Computed values

| compound | space group | system | method | transition level above valence band (+3/0) [eV] | transition level below conduction band (+3/0) [eV] | transition level above valence band (0/-1) [eV] | transition level below conduction band (0/-1) [eV] |
|---|---|---|---|---|---|---|---|
| RbIn5S8 | C2/m | Mn on In's site, site 4i at 0.15 0 0.42 | HSE06 | 0.66 | 1.67 | 0.94 | 1.39 |